{"compound": "Si2GeSn", "space_group": "P3m1", "method": "DFT (PBE)", "unit-cell volume [Å³]": 99.80, "number of formula units Z": 1}
{"compound": "Mg3STe2", "space_group": "P-3m1", "method": "vdW-DF-cx", "unit cell volume [Å³]": 138.6, "number of formula units Z": 1, "volume per atom [Å³]": 23.10}
{"compound": "CaMn2NbO6", "space_group": "P1", "method": "CHGNet 0.3.0 (machine-learned potential)", "conventional cell volume [Å³]": 124.6, "number of formula units Z": 1, "volume per atom [Å³]": 12.46}
{"compound": "Fe2Ni7 intermetallic", "space_group": "P-31m", "method": "MACE-MPA-0 (machine-learned potential)", "volume of the conventional unit cell [Å³]": 100.6, "number of formula units Z": 1, "volume per atom [Å³]": 11.18}
{"compound": "Lu2NiO5", "space_group": "C2/m", "method": "r2SCAN+U", "unit cell volume (32 atoms) [Å³]": 382.1}
{"compound": "Ta2NbC3", "space_group": "P-62c", "method": "PET-OMat-S (machine-learned potential)", "cell volume (Z = 2) [Å³]": 147.9}
{"compound": "KNaLiAu3P2", "space_group": "R3m", "method": "PET-MAD-S 1.6+D3(BJ) (machine-learned potential)", "volume of the unit cell (hexagonal axes) [Å³]": 521.6, "number of formula units Z": 3}
{"compound": "lead mercury sulfide PbHg4S5", "space_group": "I-4m2", "method": "r2SCAN meta-GGA", "conventional cell volume [Å³]": 557.3, "number of formula units Z": 2}
{"compound": "potassium lithium zinc selenide KLiZnSe2", "space_group": "I-4m2", "method": "DFT (PBEsol)", "volume of the conventional unit cell (Z = 2) [Å³]": 224.0}
{"compound": "Hg2GeSiAs4", "space_group": "C2", "method": "DFT (PBEsol)", "cell volume [Å³]": 393.6, "number of formula units Z": 2}
{"compound": "ScZrPt2 intermetallic", "space_group": "Fm-3m", "method": "r2SCAN meta-GGA", "volume of the unit cell [Å³]": 291.8, "number of formula units Z": 4}
{"compound": "sodium niobium sulfide Na3NbS4", "space_group": "I-43m", "method": "DFT (PBE)", "cell volume [Å³]": 374.2, "number of formula units Z": 2}